monoclinic Ni4PdPt2 (space group C2/m), non-spin-polarized; WC; mean density of states in a window of roughly ±0.4 eV centred on EF: 2.053 states/eV per atom
BaGa2O4 (space group P6322), electrons; HSE06+SOC; maximum power factor divided by relaxation time at 300 K: 2.6 ×10¹⁰ W/(m K² s); maximum power factor divided by relaxation time at 600 K: 7.1 ×10¹⁰ W/(m K² s); maximum power factor divided by relaxation time at 900 K: 13 ×10¹⁰ W/(m K² s)
cubic TiAg3NaS4 (space group P-43m); G0W0+BSE; binding energy of the lowest zero-momentum exciton: 0.664 eV
monoclinic UCr2Tl2Se6 (space group C2/m); r²SCAN+rVV10; nearest-neighbour bond length d(Cr–Se): 2.58 angstrom; nearest-neighbour bond length d(U–Se): 2.81 angstrom; nearest-neighbour bond length d(Tl–Se): 3.23 angstrom